* Al2Be6O9 (P-31m): r2SCAN cell volume V 255.0 Å³, number of formula units Z 2